## Mg/amorphous HfSiO4 interface
r2SCAN results
remark: a learned potential made the glass
work function of the parted electrode: 3.52 eV

## K3GaH6 [Cmc21]
r2SCAN results
electron mass (along a): 0.71 m_e
electron mass (along b): 0.74 m_e
electron mass (along c): 3.3 m_e